Calculated properties

- AuPd₃Sb₈ (R3̄, rhombohedral): LDA DOS within ~0.4 eV of E_F 0.368 states/eV per atom